{"compound": "Cu2KCl4F", "space_group": "P-1, no. 2", "method": "r2SCAN", "unit cell volume [Å³]": 718.1, "number of formula units Z": 4, "volume per atom [Å³]": 22.44}
{"compound": "ZnAlBO4", "space_group": "I-4", "method": "OFR2", "unit cell volume [Å³]": 142.2, "number of formula units Z": 2}
{"compound": "Al8Te3Se3S2", "space_group": "Pm", "method": "PBE+D3(BJ)", "unit cell volume [Å³]": 414.5, "number of atoms in the cell": 16}
{"compound": "Pd3MoSi5", "space_group": "P3m1, no. 156", "method": "r2SCAN+rVV10", "volume of the conventional unit cell [Å³]": 144.3, "number of formula units Z": 1, "volume per atom [Å³]": 16.03}
{"compound": "Ni3Fe2", "space_group": "I4/mmm, no. 139", "method": "PBEsol", "unit cell volume [Å³]": 107.0, "number of formula units Z": 2}
{"compound": "Zn6S2SeTe3", "space_group": "Cm, no. 8", "method": "r2SCAN", "cell volume [Å³]": 584.8, "number of atoms in the cell": 24}
{"compound": "Hf2B3C", "space_group": "Imm2, no. 44", "method": "PBEsol", "cell volume V (Z = 2) [Å³]": 112.9}
{"compound": "Zr3HfSiC2", "space_group": "Cmcm, no. 63", "method": "PBEsol", "unit cell volume (28 atoms) [Å³]": 436.5, "volume per atom [Å³]": 15.59}
{"compound": "Zn2SrAs2", "space_group": "P-3m1, no. 164", "method": "PET-OMAD-S (machine-learned potential)", "volume of the unit cell [Å³]": 109.1, "number of formula units Z": 1}
{"compound": "Ag3Li3I5Br", "space_group": "P3m1, no. 156", "method": "LDA", "unit cell volume (12 atoms) [Å³]": 298.5}
{"compound": "RuAsS", "space_group": "P21, no. 4", "method": "PBEsol", "conventional cell volume [Å³]": 191.2, "number of formula units Z": 4}
{"compound": "Ir2TiZr", "space_group": "P4/mmm, no. 123", "method": "r2SCAN", "volume of the unit cell [Å³]": 64.76, "number of formula units Z": 1}
{"compound": "Al5Ir6Mg", "space_group": "Immm, no. 71", "method": "r2SCAN", "unit-cell volume (Z = 2) [Å³]": 324.7}
{"compound": "C15 TaCo2", "space_group": "Fd-3m", "method": "PET-OMat (a learned potential that was trained on PBE), at its own relaxed structure and not DFT's", "volume of the conventional unit cell [Å³]": 303.1, "number of formula units Z": 8, "volume per atom [Å³]": 12.63}
{"compound": "AcCsTeSe", "space_group": "R3m, no. 160", "method": "PBEsol", "cell volume V (hexagonal axes, Z = 3) [Å³]": 489.5}
{"compound": "YSbSe3", "space_group": "P21/m, no. 11", "method": "r2SCAN", "unit cell volume [Å³]": 294.8, "number of atoms in the cell": 10, "volume per atom [Å³]": 29.48}
{"compound": "Cd5Se3Te2", "space_group": "Imm2", "method": "PBEsol", "remark": "doubtful: two programs disagree under PBEsol", "unit cell volume [Å³]": 608.3, "number of atoms in the cell": 20, "volume per atom [Å³]": 30.42}
{"compound": "BiGeTe3", "space_group": "P-31m, no. 162", "method": "r2SCAN+rVV10", "volume of the conventional unit cell [Å³]": 340.4, "number of atoms in the cell": 10}
{"compound": "BaSrMgWO6", "space_group": "F-43m", "method": "PBEsol", "cell volume (Z = 4) [Å³]": 509.2}
{"compound": "ZnNaP", "space_group": "P-6m2, no. 187", "method": "PBEsol", "cell volume V [Å³]": 61.17, "number of atoms in the cell": 3}
{"compound": "SiZr2TiO8", "space_group": "Pmm2, no. 25", "method": "LDA", "unit cell volume (Z = 1) [Å³]": 120.6}
{"compound": "GaCd2CuTe4", "space_group": "I-4, no. 82", "method": "HSEsol", "unit cell volume (16 atoms) [Å³]": 481.1}
{"compound": "PbHgSe2", "space_group": "R3m", "method": "r2SCAN+rVV10", "cell volume V (hexagonal axes) [Å³]": 388.4, "number of atoms in the cell": 12}
{"compound": "PaCaSr2O6", "space_group": "P21/c, no. 14", "method": "r2SCAN", "volume of the unit cell [Å³]": 313.2, "number of atoms in the cell": 20}